Computed values

Ge3Ni2Zr (space group I4/mmm, No. 139) by DFT-r2SCAN -> cell volume V 366.7 Å³, number of formula units Z 4
AlCaLuO4 (space group Pnma, No. 62) by DFT-HSE06 -> cell volume V (28 atoms) 372.7 Å³, volume per atom 13.31 Å³
CS5Y5 (space group C2/m, No. 12) by DFT (LDA) -> cell volume V (22 atoms) 453.3 Å³
Ba3ClS4Sc (space group I4/mcm, No. 140) by DFT-r2SCAN -> cell volume V 1026 Å³, number of formula units Z 4
ClO2Rb (space group Cmcm, No. 63) by AM05 -> cell volume V 340.2 Å³, number of formula units Z 4
Pb3S2Te3Zn2 (space group Imm2, No. 44) by DFT-PBEsol -> cell volume V (20 atoms) 659.3 Å³
Hf3S6Se2Zr (space group Pm, No. 6) by PET-MAD-S 1.6+D3(BJ) (machine-learned potential) -> cell volume V 277.9 Å³, number of formula units Z 1
AlBNAs (space group P-6m2) by PBE+D3(BJ) -> cell volume V 59.64 Å³, number of atoms in the cell 4, volume per atom 14.91 Å³